According to r²SCAN, NiP2 (Pnnm) has a density of states within about 0.2 eV of the Fermi level of 0.199 states/eV per atom.